First-principles data

- MoRh6Sn (P4/mmm): PET-OMAD-S (machine-learned potential) C44 169.7 GPa, Poisson's ratio (Voigt–Reuss–Hill average) 0.274, longitudinal wave speed c_L in a polycrystal 5.886 km/s, shear sound speed (polycrystalline) 3.286 km/s, Θ_D (elastic) 448.9 K
- K2MgCl2Br2 (I4/mmm): PET-OMat-S (machine-learned potential) C44 6.14 GPa, Poisson's ratio (Voigt–Reuss–Hill average) 0.291, longitudinal wave speed c_L in a polycrystal 3.520 km/s, shear sound speed (polycrystalline) 1.912 km/s, Θ_D (elastic) 204.1 K
- Al8As7Sb (P-4m2): PET-OMat-S+D3(BJ) (machine-learned potential) C44 50.16 GPa, Poisson's ratio (Voigt–Reuss–Hill average) 0.272, calculated Vickers hardness (empirical relation) 5.720 GPa, longitudinal wave speed c_L in a polycrystal 5.641 km/s, shear sound speed (polycrystalline) 3.155 km/s, Θ_D (elastic) 365.0 K
- La2Rh4CoAs3 (P-4m2): MACE-MPA-0 (machine-learned potential) C44 45.17 GPa, Poisson's ratio (Voigt–Reuss–Hill average) 0.362, longitudinal wave speed c_L in a polycrystal 4.634 km/s, shear sound speed (polycrystalline) 2.156 km/s, Θ_D (elastic) 274.2 K
- ScTe4 (P4/mcc): MACE-MPA-0 (machine-learned potential) C44 8.91 GPa, Poisson's ratio (Voigt–Reuss–Hill average) 0.180, longitudinal wave speed c_L in a polycrystal 2.521 km/s, shear sound speed (polycrystalline) 1.575 km/s, Θ_D (elastic) 161.0 K
- MgGa2Te4 (I-4): GGA-PBEsol C44 23.64 GPa, Poisson's ratio (Voigt–Reuss–Hill average) 0.271, longitudinal wave speed c_L in a polycrystal 3.120 km/s, shear sound speed (polycrystalline) 1.750 km/s, Θ_D (elastic) 183.8 K, directionally averaged hole effective mass (harmonic mean) 0.273 m0
- SnGe2SSe2 (P3m1): PET-MAD-S 1.6 (machine-learned potential) (remark: doubtful: it relaxed to a cell whose proportions differ from the given one's by over 8%) C44 29.73 GPa, Poisson's ratio (Voigt–Reuss–Hill average) 0.234, longitudinal wave speed c_L in a polycrystal 3.154 km/s, shear sound speed (polycrystalline) 1.858 km/s, Θ_D (elastic) 210.9 K
- Co4CuIn3 (P3m1): MACE-MPA-0 (machine-learned potential) C44 50.69 GPa, Poisson's ratio (Voigt–Reuss–Hill average) 0.371, longitudinal wave speed c_L in a polycrystal 3.880 km/s, shear sound speed (polycrystalline) 1.756 km/s, Θ_D (elastic) 236.2 K
- MgIrAgIn (F-43m): GGA-PBEsol C44 77.38 GPa, Drude plasma energy ħω_p averaged over directions 6.682 eV, orientationally averaged ρλ figure of merit 9.772 10⁻¹⁶ Ω m², Poisson's ratio (Voigt–Reuss–Hill average) 0.387
- AlAsTe2 (R3m): PET-OMAD-S (machine-learned potential) C44 25.02 GPa, Poisson's ratio (Voigt–Reuss–Hill average) 0.284, longitudinal wave speed c_L in a polycrystal 3.439 km/s, shear sound speed (polycrystalline) 1.890 km/s, Θ_D (elastic) 213.6 K
- HgCd3S3Se (R3m): Stillinger-Weber (force field) C44 30.71 GPa, Poisson's ratio (Voigt–Reuss–Hill average) 0.263, longitudinal wave speed c_L in a polycrystal 4.269 km/s, shear sound speed (polycrystalline) 2.420 km/s, Θ_D (elastic) 271.8 K
- FrRb2Ag3Sb2 (R-3m): PET-MAD-S 1.6 (machine-learned potential) C44 12.16 GPa, Poisson's ratio (Voigt–Reuss–Hill average) 0.303, longitudinal wave speed c_L in a polycrystal 2.342 km/s, shear sound speed (polycrystalline) 1.245 km/s, Θ_D (elastic) 125.9 K
- Sc4In2AlN7 (R3m): PET-MAD-S 1.6+D3(BJ) (machine-learned potential) C44 126.5 GPa, Poisson's ratio (Voigt–Reuss–Hill average) 0.231, longitudinal wave speed c_L in a polycrystal 8.357 km/s, shear sound speed (polycrystalline) 4.945 km/s, Θ_D (elastic) 731.6 K
- SnMg4O5 (I4/mmm): MACE-MPA-0 (machine-learned potential) C44 20.22 GPa, Poisson's ratio (Voigt–Reuss–Hill average) 0.359, longitudinal wave speed c_L in a polycrystal 5.789 km/s, shear sound speed (polycrystalline) 2.712 km/s, Θ_D (elastic) 401.1 K
- TiRh4 (I4/m): PET-MAD-S 1.6 (machine-learned potential) C44 142.4 GPa, Poisson's ratio (Voigt–Reuss–Hill average) 0.290, longitudinal wave speed c_L in a polycrystal 5.665 km/s, shear sound speed (polycrystalline) 3.079 km/s, Θ_D (elastic) 423.4 K
- PdCuAl2 (Fm-3m): r²SCAN C44 101.2 GPa, Poisson's ratio (Voigt–Reuss–Hill average) 0.346
- LaMg2Cu2 (I4/mmm): MACE-MPA-0 (machine-learned potential) C44 24.10 GPa, Poisson's ratio (Voigt–Reuss–Hill average) 0.372
- Zr4AgSnC2 (P-6m2): MACE-MPA-0 (machine-learned potential) C44 45.72 GPa, Poisson's ratio (Voigt–Reuss–Hill average) 0.309, longitudinal wave speed c_L in a polycrystal 5.407 km/s, shear sound speed (polycrystalline) 2.843 km/s, Θ_D (elastic) 363.0 K
- VMo3 (Fm-3m): LDA C44 90.53 GPa, Poisson's ratio (Voigt–Reuss–Hill average) 0.318, longitudinal wave speed c_L in a polycrystal 6.625 km/s, shear sound speed (polycrystalline) 3.420 km/s, Θ_D (elastic) 467.8 K
- Ta4AuHgC2 (P-6m2): PET-OMAD-S (machine-learned potential) C44 93.53 GPa, Poisson's ratio (Voigt–Reuss–Hill average) 0.299, longitudinal wave speed c_L in a polycrystal 4.449 km/s, shear sound speed (polycrystalline) 2.383 km/s, Θ_D (elastic) 323.2 K
- RbInGeBr6 (P312): PET-OMat-S (machine-learned potential) C44 4.25 GPa, Poisson's ratio (Voigt–Reuss–Hill average) 0.340, longitudinal wave speed c_L in a polycrystal 2.155 km/s, shear sound speed (polycrystalline) 1.062 km/s, Θ_D (elastic) 104.8 K
- TaNiCu2 (P4mm): MACE-MPA-0 (machine-learned potential) (remark: doubtful: it relaxed to a cell whose proportions differ from the given one's by over 8%) C44 88.98 GPa, Poisson's ratio (Voigt–Reuss–Hill average) 0.365, longitudinal wave speed c_L in a polycrystal 4.210 km/s, shear sound speed (polycrystalline) 1.942 km/s, Θ_D (elastic) 274.8 K
- Pt3Cu4 (R3m): PET-OMat-S (machine-learned potential) C44 48.99 GPa, Poisson's ratio (Voigt–Reuss–Hill average) 0.332, longitudinal wave speed c_L in a polycrystal 4.344 km/s, shear sound speed (polycrystalline) 2.181 km/s, Θ_D (elastic) 304.4 K
- Zn2Ga3AlO8 (R-3m): MACE-MPA-0+D3(BJ) (machine-learned potential) C44 69.48 GPa, Poisson's ratio (Voigt–Reuss–Hill average) 0.309, longitudinal wave speed c_L in a polycrystal 7.063 km/s, shear sound speed (polycrystalline) 3.713 km/s, Θ_D (elastic) 567.2 K
- MgZr4Zn (P4/mmm): SevenNet-l3i5 (machine-learned potential) C44 43.43 GPa, Poisson's ratio (Voigt–Reuss–Hill average) 0.358, longitudinal wave speed c_L in a polycrystal 4.348 km/s, shear sound speed (polycrystalline) 2.042 km/s, Θ_D (elastic) 245.0 K
- Sc4Ir2Rh (R-3m): PET-OMat-S (machine-learned potential) C44 53.29 GPa, Poisson's ratio (Voigt–Reuss–Hill average) 0.350, longitudinal wave speed c_L in a polycrystal 4.621 km/s, shear sound speed (polycrystalline) 2.219 km/s, Θ_D (elastic) 279.0 K
- PdAu2In4 (R-3m): PET-OMat-S (machine-learned potential) C44 25.87 GPa, Poisson's ratio (Voigt–Reuss–Hill average) 0.397
- SnPtGe (F-43m): LDA C44 13.69 GPa, Poisson's ratio (Voigt–Reuss–Hill average) 0.433, longitudinal wave speed c_L in a polycrystal 3.696 km/s, shear sound speed (polycrystalline) 1.273 km/s, Θ_D (elastic) 159.3 K
- Pt4AuNi5 (P4/mmm): PET-OMat-S (machine-learned potential) C44 99.52 GPa, Poisson's ratio (Voigt–Reuss–Hill average) 0.336, longitudinal wave speed c_L in a polycrystal 4.382 km/s, shear sound speed (polycrystalline) 2.179 km/s, Θ_D (elastic) 305.7 K
- NbAu2Zn3 (P4/mmm): MACE-MPA-0 (machine-learned potential) C44 52.02 GPa, Poisson's ratio (Voigt–Reuss–Hill average) 0.370, longitudinal wave speed c_L in a polycrystal 3.878 km/s, shear sound speed (polycrystalline) 1.764 km/s, Θ_D (elastic) 234.6 K
- Hg5S2Se2Te (I-4m2): GGA-PBEsol C44 20.86 GPa, Poisson's ratio (Voigt–Reuss–Hill average) 0.375, longitudinal wave speed c_L in a polycrystal 3.009 km/s, shear sound speed (polycrystalline) 1.347 km/s, Θ_D (elastic) 148.2 K
- In4B3P6Sb (R3m): r²SCAN C44 39.43 GPa, Poisson's ratio (Voigt–Reuss–Hill average) 0.284, calculated Vickers hardness (empirical relation) 6.169 GPa, longitudinal wave speed c_L in a polycrystal 5.418 km/s, shear sound speed (polycrystalline) 2.975 km/s, Θ_D (elastic) 360.5 K